First-principles data

Q: What does hybrid DFT (HSE06) give for PmDyO2Se (P2_1/m, #11) (remark: 4f levels left out)?
A: The calculated bandgap is 3.55 eV.